SnGe2TiO8 (Cmm2); rigid-ion Morse (force field); conventional cell volume (Z = 2) 246.5 Å³
W2Se3Te (P-3m1); PBE+D3(BJ); conventional cell volume 250.8 Å³; number of atoms in the cell 12; volume per atom 20.90 Å³
NbAg3 (Fm-3m); WC; conventional cell volume 270.2 Å³; number of atoms in the cell 16; volume per atom 16.89 Å³
RhTe (P63/mmc); r²SCAN+rVV10; conventional cell volume 78.96 Å³; number of atoms in the cell 4; volume per atom 19.74 Å³
Na3BrI2 (P-3m1); MACE-MPA-0 (machine-learned potential); conventional cell volume 194.6 Å³; number of formula units Z 1
α-germanium telluride; GGA-PBEsol; conventional cell volume (hexagonal axes, Z = 3) 156.2 Å³; volume per atom 26.04 Å³
platinum diphosphide (P-3m1); r²SCAN+rVV10; conventional cell volume 44.46 Å³; number of formula units Z 1
NaCuZnSnSe4 (I-4); HISS; conventional cell volume 410.5 Å³; number of atoms in the cell 16
Ni3Fe2Mn (P4/mmm); MEAM (force field); conventional cell volume 69.39 Å³; number of atoms in the cell 6; volume per atom 11.57 Å³
In2GaNSb2 (P3m1); PET-OMat-S (machine-learned potential); conventional cell volume (6 atoms) 161.6 Å³; volume per atom 26.93 Å³
CuNa2LiO2 (I4/mmm); AM05; conventional cell volume (12 atoms) 170.3 Å³
Ca2Cu2In (Immm); r²SCAN; conventional cell volume (Z = 2) 222.7 Å³
Rb5Cs2O2Cl3 (I4/mmm); r²SCAN+rVV10; conventional cell volume (Z = 2) 797.8 Å³
SnSiO4 (Cc); MACE-MPA-0+D3(BJ) (machine-learned potential); conventional cell volume (24 atoms) 388.7 Å³; volume per atom 16.19 Å³
LaAsI6 (R3); PET-OMat-S+D3(BJ) (machine-learned potential); conventional cell volume (hexagonal axes) 985.3 Å³; number of atoms in the cell 24
8H-silicon carbide (P6_3mc); PET-OMAD-S (machine-learned potential); conventional cell volume 165.6 Å³; number of atoms in the cell 16